DFT results

Q: What does TM give for tetragonal Sc3In2Ga [P4/mmm]?
A: The conventional cell volume is 123.6 Å³ and the number of atoms in the cell is 6.

Q: What does PBEsol give for NaNbO2 [P63/mmc]?
A: The cell volume (Z = 2) is 86.56 Å³.

Q: What does PBE give for Pb7SnS4Se4 [Cmmm]?
A: The unit cell volume is 907.7 Å³ and the number of atoms in the cell is 32.

Q: What does r2SCAN give for monoclinic Zr6AlGe [C2/m]?
A: The conventional cell volume is 3386 Å³ and the number of formula units Z is 20.

Task: estimate the PBE result for monoclinic Mn2Rh2SbPb3 [Pm].
Answer: cell volume V (8 atoms) 172.2 Å³ and volume per atom 21.53 Å³

Task: estimate the PBE0 result for monoclinic ScBiS3 [P2_1/m].
Answer: cell volume (10 atoms) 261.7 Å³

Q: What does r2SCAN give for In2GaN3 [P3m1]?
A: The unit cell volume is 170.2 Å³, the number of atoms in the cell is 12 and the volume per atom is 14.18 Å³.

Task: estimate the PBEsol result for trigonal tantalum monocarbide [P3m1].
Answer: conventional cell volume (Z = 3) 82.82 Å³

Task: estimate the PBE+D2 result for antiperovskite Sr3SnO [Pm-3m].
Answer: volume of the conventional unit cell 130.1 Å³ and number of formula units Z 1

Task: estimate the MACE-MPA-0+D3(BJ) (machine-learned potential) result for hexagonal BaCaSe2 [P6_3/mmc].
Answer: unit cell volume 243.6 Å³, number of formula units Z 2 and volume per atom 30.45 Å³

Task: estimate the HSE06 result for orthorhombic HfTaMo4 [Cmmm].
Answer: cell volume V (12 atoms) 199.5 Å³ and volume per atom 16.63 Å³

Q: What does r2SCAN give for cubic Sc2AsP [Fd-3m]?
A: The cell volume is 1258 Å³ and the number of formula units Z is 16.

Q: What does r²SCAN+rVV10 give for K3InBr4 [I4/mmm]?
A: The unit cell volume (Z = 2) is 560.2 Å³.

Task: estimate the optB88-vdW result for cubic NaCu2 [Fd-3m].
Answer: cell volume (24 atoms) 372.2 Å³

Task: estimate the r²SCAN+rVV10 result for orthorhombic Ti5NbNi6 [Immm].
Answer: unit cell volume 318.4 Å³ and number of atoms in the cell 24

Task: estimate the r²SCAN+rVV10 result for CsRb2Au2Br [Cmcm].
Answer: unit-cell volume 903.6 Å³, number of formula units Z 4 and volume per atom 37.65 Å³